Compound, Space group, Method, Result, experiment
Hg₁₁Cd₁₂FeO₂₄, "C2/m, #12", r²SCAN, rigidity modulus 17 GPa; Young's modulus E 45 GPa, -
TlYbS2, R-3m, r²SCAN, rigidity modulus 27.2 GPa; Young's modulus E 68.8 GPa; Poisson's ratio 0.26; density 7.24 g/cm³; B 48.5 GPa; elastic anisotropy index Aᵁ 0.51, -
quicksilver, "Cmmm, #65", r²SCAN, rigidity modulus 4.2 GPa; Young's modulus E 11.9 GPa; Poisson's ratio 0.43; density 12.6 g/cm³; B 29.3 GPa; elastic anisotropy index Aᵁ 14, "Hg (solid, R-3m): Young's modulus = 27.4 GPa (83 K), Poisson's ratio = 0.364 (83 K), density = 14.19 g/cm³ (solid, below melting point), bulk modulus = 38.2 GPa (isothermal)"
magnesium metasilicate, "Cmme, #67", r²SCAN, rigidity modulus 34 GPa; Young's modulus E 95 GPa, "MgSiO3 (bridgmanite, Pnma): shear modulus = 184.2 GPa; MgSiO3 (phase not stated): Young's modulus = 90 GPa (ceramic)"
LaCu₂Ga₂, "I4/mmm, #139", r²SCAN, rigidity modulus 37.8 GPa; Young's modulus E 99.5 GPa; Poisson's ratio 0.32; density 7.33 g/cm³; B 90.4 GPa; elastic anisotropy index Aᵁ 1.6, -
silver(I) hexafluoroantimonate, "Fm3̄m, #225", r²SCAN, rigidity modulus 6.0 GPa; Young's modulus E 16.9 GPa; Poisson's ratio 0.41; density 3.54 g/cm³; B 31.1 GPa; elastic anisotropy index Aᵁ 23, "AgSbF6 (KSbF6 type, cubic, Ia-3): density = 4.75 g/cm³ (pycnometry)"
LaSc3Au2, Pmc21, r²SCAN, rigidity modulus 23.8 GPa; Young's modulus E 64.3 GPa; Poisson's ratio 0.35; density 7.83 g/cm³; B 70.0 GPa; elastic anisotropy index Aᵁ 0.76, -
YGa4, Imma, r²SCAN, rigidity modulus 34.8 GPa; Young's modulus E 90.5 GPa; Poisson's ratio 0.30; density 6.53 g/cm³; B 75.1 GPa; elastic anisotropy index Aᵁ 0.54, -
Y₂CuGa₂Ge, "P6̄m2, #187", r²SCAN, rigidity modulus 57.3 GPa; Young's modulus E 141 GPa; Poisson's ratio 0.23; density 6.23 g/cm³; B 84.0 GPa; elastic anisotropy index Aᵁ 0.26, -
gallium(III) phosphate, "Cc, #9", r²SCAN, rigidity modulus 18.5 GPa; Young's modulus E 48.1 GPa; Poisson's ratio 0.30; density 3.41 g/cm³; B 32.4 GPa; elastic anisotropy index Aᵁ 8.3, "GaPO4 (α-quartz homeotype, P3121): density = 3.57 g/cm³ (single crystal, 298 K)"
Rb₂Ca₃Br₈, "C2/m, #12", r²SCAN+rVV10, rigidity modulus 4.2 GPa; Young's modulus E 11.6 GPa; Poisson's ratio 0.38; density 3.16 g/cm³; B 15.5 GPa; elastic anisotropy index Aᵁ 3.9, -
C36 TiCo2, P63/mmc, r²SCAN, rigidity modulus 62 GPa, -